Calculated properties

r²SCAN predicts that Al4 Fe1 Rh5 (space group No. 123) has an interband ε2 (0.5 eV) of 27, an interband ε2 (0.75 eV) of 25, an interband ε2 (1 eV) of 27, an interband ε2 (1.25 eV) of 22, an interband ε2 (1.5 eV) of 20 and an interband ε2 (2 eV) of 18.

r²SCAN predicts that Cu1 Hf1 Pt1 Sc1 (space group No. 216) has an interband ε2 (3 eV) of 5.6 and an interband ε2 (5 eV) of 11.

r²SCAN predicts that Au1 Co2 Fe1 N1 (space group No. 123) has an interband ε2 (3 eV) of 13 and an interband ε2 (5 eV) of 12.

r2SCAN+rVV10 gives Au2 Ba1 Sb2 Y1 (space group No. 164) an interband ε2 (3 eV) of 9.6 and an interband ε2 (5 eV) of 9.3.